Simulation summary

Task: estimate the DFT (PBEsol) result for Ba2 O8 Sr1 V2 (R-3m).
Answer: formation energy per atom -2.9 eV per atom

Task: estimate the r2SCAN meta-GGA result for B2 Cd1 O5 Sr1 (C2/c).
Answer: strontium phonon band centre 138 cm^-1, cadmium phonon band centre 128 cm^-1, boron phonon band centre 892 cm^-1 and oxygen phonon band centre 486 cm^-1

Task: estimate the r2SCAN meta-GGA result for Au2 Ni3 Pd1 Ta2 (C222).
Answer: formation energy per atom -0.2 eV per atom

Task: estimate the r2SCAN meta-GGA result for Fe1 Ir1 Ni2 (P4/mmm).
Answer: bulk modulus B 234 GPa

Q: What does r2SCAN meta-GGA give for YZrSiO4(PO4) (I-4m2)?
A: The cell volume per atom is 11 Å3/atom.

Q: What does r2SCAN meta-GGA give for Ni2 Re7 Ti9 (P-31m)?
A: The bulk modulus B is 223 GPa.

Task: estimate the HSE06 + spin-orbit coupling result for holes in Cd1 In1 P1 Se1 (R3m).
Answer: thermoelectric power (TEP) at 900 K with doping of 1e+18 per cubic centimetre 670 μV K⁻¹, thermoelectric power (TEP) at 900 K with doping of 1e+19 per cubic centimetre 473 μV K⁻¹, thermoelectric power (TEP) at 900 K with doping of 1e+20 per cubic centimetre 283 μV K⁻¹ and thermoelectric power (TEP) at 900 K with doping of 1e+21 per cubic centimetre 127 μV K⁻¹

Task: estimate the r2SCAN meta-GGA result for Rh1 Si2 Y1 (Cmcm).
Answer: Drude plasma frequency 5.16 eV, rms electron group velocity at E_F 6.54 ×10⁵ m/s, figure of merit ρ_0λ 12.9 ×10⁻¹⁶ Ω m², minimum plasma energy ħω_p 2.97 eV, highest plasma frequency ω_p in any direction 6.38 eV and product of bulk resistivity and mean free path (ρ_0λ) along the optimal axis 8.56 ×10⁻¹⁶ Ω m²

Task: estimate the r2SCAN meta-GGA result for Ag2 O7 Pt2 (Fd-3m).
Answer: spectral reflectance R(λ) at 450 nm 20 %, spectral reflectance R(λ) at 550 nm 20 %, spectral reflectance R(λ) at 633 nm 36 % and spectral reflectance R(λ) at 650 nm 39 %

Task: estimate the HSE06 + spin-orbit coupling result for Be1 Hg3 Te4 (I-42m).
Answer: Seebeck coefficient at zero doping and 300 K with 1/τ(E) ∝ DOS(E) -1003 μV K⁻¹, Seebeck coefficient at zero doping and 600 K with 1/τ(E) ∝ DOS(E) -507 μV K⁻¹ and Seebeck coefficient at zero doping and 900 K with 1/τ(E) ∝ DOS(E) -335 μV K⁻¹

Q: What does r2SCAN meta-GGA give for Ag5 Ca2 Zn12 (R-3m)?
A: The average QTAIM charge of Ca is 1.40 e, the average QTAIM charge of Ag is -0.37 e and the average QTAIM charge of Zn is -0.08 e.

Q: What does r²SCAN+rVV10 give for Cd1 Cl8 Cs3 Tl3 (R-3m)?
A: The band center ε_4d − E_VBM of occupied Cd states is -6.80 eV, the n(Cl 3p) per atom summed over filled states is 5.6 and the band center ε_3p − E_VBM of occupied Cl states is -1.51 eV.

Task: estimate the r²SCAN+rVV10 result for cupric selenide (P2_1/c).
Answer: magnetization M 0.0 μB per atom

Q: What does r²SCAN+U+rVV10 give for Br6 Li2 Na1 V1 (R3)?
A: The d_NN(V–Br) is 2.56 Å, the d_NN(Li–Br) is 2.63 Å and the d_NN(Na–Br) is 2.83 Å.

Task: estimate the r²SCAN+rVV10 result for Ag2 Bi2 Cs1 Rb3 (Pm).
Answer: electric field gradient V_zz at Cs -5.49 ×10²¹ V/m², EFG asymmetry parameter η at the Cs site 0.10, magnitude of e²qQ/h at the Cs site 0.455 MHz, frequency of the uppermost Cs NQR line 0.097 MHz, electric field gradient V_zz at Ag -18.4 ×10²¹ V/m² and EFG asymmetry parameter η at the Ag site 0.05

Task: estimate the DFT (PBEsol) result for Al1 As2 Bi1 In2 (Cm).
Answer: lowest zone-centre optic mode frequency (negative when imaginary) 30.65 cm^-1, mean κ_lat (T = 300 K) 5.509 W/(m K) and average lattice thermal conductivity of the isotopically pure crystal at 300 K 5.511 W/(m K)